Task: estimate the r2SCAN result for ordered RhGe0.5Si0.5 (P21/m, No. 11).
Answer: unscreened Drude plasma energy 3.04 eV, minimum Drude plasma frequency over polarization directions 1.55 eV, lowest bulk plasmon energy 20.83 eV, opaque-surface solar absorptance α_sol 54 %, luminous transmittance T_lum for a 10 nm thin film 22 % and width of the hyperbolic frequency range 0.30 eV

Q: What does r2SCAN give for Zr6IrPt (I4/mmm, No. 139)?
A: The unscreened Drude plasma energy is 4.09 eV, the minimum Drude plasma frequency over polarization directions is 3.72 eV, the lowest bulk plasmon energy is 16.68 eV, the localised surface plasmon Q factor (−ε1/ε2) for 633 nm light is 0.46, the opaque-surface solar absorptance α_sol is 35 % and the luminous transmittance T_lum for a 10 nm thin film is 22 %.

Task: estimate the r2SCAN result for PdPt6Ag (Amm2).
Answer: unscreened Drude plasma energy 5.03 eV, minimum Drude plasma frequency over polarization directions 4.56 eV, localised surface plasmon Q factor (−ε1/ε2) for 633 nm light 0.94, opaque-surface solar absorptance α_sol 24 %, luminous transmittance T_lum for a 10 nm thin film 23 % and width of the hyperbolic frequency range 0.00 eV

Q: What does r2SCAN give for YCo2NiB (P4/mmm, No. 123)?
A: The unscreened Drude plasma energy is 1.79 eV, the lowest bulk plasmon energy is 14.52 eV, the localised surface plasmon Q factor (−ε1/ε2) for 633 nm light is 0.07, the opaque-surface solar absorptance α_sol is 46 %, the luminous transmittance T_lum for a 10 nm thin film is 27 % and the average interband dielectric loss factor ε″ over the 800–2500 nm band is 37.

Q: What does r2SCAN give for Ru2Rh5Pt2 (P-1, No. 2)?
A: The unscreened Drude plasma energy is 6.07 eV, the minimum Drude plasma frequency over polarization directions is 5.79 eV, the lowest bulk plasmon energy is 9.00 eV, the localised surface plasmon Q factor (−ε1/ε2) for 633 nm light is 1.0, the opaque-surface solar absorptance α_sol is 17 % and the luminous transmittance T_lum for a 10 nm thin film is 9 %.

Task: estimate the r2SCAN result for Ca2Ag12Al5 (R-3m, No. 166).
Answer: unscreened Drude plasma energy 4.10 eV, minimum Drude plasma frequency over polarization directions 3.97 eV, lowest bulk plasmon energy 8.56 eV, localised surface plasmon Q factor (−ε1/ε2) for 633 nm light 1.3, opaque-surface solar absorptance α_sol 25 % and luminous transmittance T_lum for a 10 nm thin film 31 %

Q: What does r2SCAN give for VRh2Pd (P4/mmm, No. 123)?
A: The unscreened Drude plasma energy is 4.97 eV, the minimum Drude plasma frequency over polarization directions is 4.84 eV, the lowest bulk plasmon energy is 9.23 eV, the localised surface plasmon Q factor (−ε1/ε2) for 633 nm light is 0.31, the opaque-surface solar absorptance α_sol is 28 % and the luminous transmittance T_lum for a 10 nm thin film is 9 %.

Task: estimate the r2SCAN result for LaY4Pd5 (P4/mmm, No. 123).
Answer: unscreened Drude plasma energy 5.19 eV, minimum Drude plasma frequency over polarization directions 4.02 eV, lowest bulk plasmon energy 11.12 eV, localised surface plasmon Q factor (−ε1/ε2) for 633 nm light 0.44, opaque-surface solar absorptance α_sol 40 % and luminous transmittance T_lum for a 10 nm thin film 43 %

Q: What does r2SCAN give for Co2Ga5 (P63/mmc, No. 194)?
A: The unscreened Drude plasma energy is 2.22 eV, the minimum Drude plasma frequency over polarization directions is 1.81 eV, the lowest bulk plasmon energy is 15.51 eV, the opaque-surface solar absorptance α_sol is 48 %, the luminous transmittance T_lum for a 10 nm thin film is 24 % and the width of the hyperbolic frequency range is 0.00 eV.

Q: What does r2SCAN give for Y3ZnAl3Si2 (P-62m, No. 189)?
A: The unscreened Drude plasma energy is 3.03 eV, the minimum Drude plasma frequency over polarization directions is 2.70 eV, the lowest bulk plasmon energy is 14.87 eV, the opaque-surface solar absorptance α_sol is 44 %, the luminous transmittance T_lum for a 10 nm thin film is 15 % and the width of the hyperbolic frequency range is 0.00 eV.

Task: estimate the r2SCAN result for TiTaNb2 (P4/mmm, No. 123).
Answer: unscreened Drude plasma energy 6.15 eV, minimum Drude plasma frequency over polarization directions 5.84 eV, lowest bulk plasmon energy 13.79 eV, localised surface plasmon Q factor (−ε1/ε2) for 633 nm light 0.33, opaque-surface solar absorptance α_sol 33 % and luminous transmittance T_lum for a 10 nm thin film 31 %

Q: What does r2SCAN give for ScZnSn (P63/mmc, No. 194)?
A: The unscreened Drude plasma energy is 2.33 eV, the minimum Drude plasma frequency over polarization directions is 2.03 eV, the lowest bulk plasmon energy is 14.04 eV, the opaque-surface solar absorptance α_sol is 46 %, the luminous transmittance T_lum for a 10 nm thin film is 21 % and the width of the hyperbolic frequency range is 0.00 eV.

Task: estimate the r2SCAN result for SrInGe (C2/m).
Answer: unscreened Drude plasma energy 2.69 eV, minimum Drude plasma frequency over polarization directions 1.91 eV, lowest bulk plasmon energy 12.17 eV, opaque-surface solar absorptance α_sol 49 %, luminous transmittance T_lum for a 10 nm thin film 17 % and width of the hyperbolic frequency range 0.01 eV

Q: What does r2SCAN give for Sc6ZnBi2 (P-62m)?
A: The unscreened Drude plasma energy is 1.55 eV, the minimum Drude plasma frequency over polarization directions is 1.30 eV, the lowest bulk plasmon energy is 13.82 eV, the opaque-surface solar absorptance α_sol is 53 %, the luminous transmittance T_lum for a 10 nm thin film is 37 % and the width of the hyperbolic frequency range is 0.00 eV.

Task: estimate the r2SCAN result for SrPt4B4 (I4/m, No. 87).
Answer: unscreened Drude plasma energy 3.73 eV, minimum Drude plasma frequency over polarization directions 3.05 eV, lowest bulk plasmon energy 16.46 eV, opaque-surface solar absorptance α_sol 44 %, luminous transmittance T_lum for a 10 nm thin film 23 % and width of the hyperbolic frequency range 0.00 eV

Q: What does r2SCAN give for La3IrGa3Sn2 (P-62m, No. 189)?
A: The unscreened Drude plasma energy is 2.73 eV, the minimum Drude plasma frequency over polarization directions is 2.49 eV, the lowest bulk plasmon energy is 13.34 eV, the opaque-surface solar absorptance α_sol is 47 %, the luminous transmittance T_lum for a 10 nm thin film is 22 % and the width of the hyperbolic frequency range is 0.00 eV.

Task: estimate the r2SCAN result for MgZr2Co2 (P4/mbm, No. 127).
Answer: unscreened Drude plasma energy 2.43 eV, minimum Drude plasma frequency over polarization directions 2.31 eV, lowest bulk plasmon energy 14.57 eV, opaque-surface solar absorptance α_sol 43 %, luminous transmittance T_lum for a 10 nm thin film 21 % and width of the hyperbolic frequency range 0.00 eV

Task: estimate the r2SCAN result for HfNb4Mo5 (P4/mmm).
Answer: unscreened Drude plasma energy 6.96 eV, minimum Drude plasma frequency over polarization directions 6.09 eV, lowest bulk plasmon energy 10.90 eV, localised surface plasmon Q factor (−ε1/ε2) for 633 nm light 0.23, opaque-surface solar absorptance α_sol 32 % and luminous transmittance T_lum for a 10 nm thin film 22 %

Q: What does r2SCAN give for MgAgGa4 (F-43m, No. 216)?
A: The unscreened Drude plasma energy is 9.57 eV, the lowest bulk plasmon energy is 13.18 eV, the localised surface plasmon Q factor (−ε1/ε2) for 633 nm light is 1.9, the opaque-surface solar absorptance α_sol is 14 %, the luminous transmittance T_lum for a 10 nm thin film is 18 % and the average interband dielectric loss factor ε″ over the 800–2500 nm band is 44.

Task: estimate the r2SCAN result for La4Cu2N (I4/mmm).
Answer: unscreened Drude plasma energy 3.13 eV, minimum Drude plasma frequency over polarization directions 1.79 eV, lowest bulk plasmon energy 11.15 eV, opaque-surface solar absorptance α_sol 47 %, luminous transmittance T_lum for a 10 nm thin film 30 % and width of the hyperbolic frequency range 0.00 eV

Q: What does r²SCAN+rVV10 give for Y8GaTe4S3 (R-3m, No. 166)?
A: The unscreened Drude plasma energy is 2.45 eV, the minimum Drude plasma frequency over polarization directions is 1.54 eV, the lowest bulk plasmon energy is 16.34 eV, the localised surface plasmon Q factor (−ε1/ε2) for 633 nm light is 0.08, the opaque-surface solar absorptance α_sol is 56 % and the luminous transmittance T_lum for a 10 nm thin film is 52 %.

Q: What does r2SCAN give for cubic Laves phase EuPt2?
A: The unscreened Drude plasma energy is 4.17 eV, the lowest bulk plasmon energy is 12.72 eV, the localised surface plasmon Q factor (−ε1/ε2) for 633 nm light is 0.16, the opaque-surface solar absorptance α_sol is 40 %, the luminous transmittance T_lum for a 10 nm thin film is 20 % and the average interband dielectric loss factor ε″ over the 800–2500 nm band is 34.

Q: What does r2SCAN give for ZrV3B4 (Pmm2)?
A: The unscreened Drude plasma energy is 3.15 eV, the minimum Drude plasma frequency over polarization directions is 2.22 eV, the lowest bulk plasmon energy is 21.99 eV, the opaque-surface solar absorptance α_sol is 44 %, the luminous transmittance T_lum for a 10 nm thin film is 22 % and the width of the hyperbolic frequency range is 0.00 eV.

Task: estimate the r2SCAN result for Ti3Nb3Au2 (R32, No. 155).
Answer: unscreened Drude plasma energy 2.40 eV, lowest bulk plasmon energy 14.54 eV, localised surface plasmon Q factor (−ε1/ε2) for 633 nm light 0.42, opaque-surface solar absorptance α_sol 33 %, luminous transmittance T_lum for a 10 nm thin film 17 % and width of the hyperbolic frequency range 0.00 eV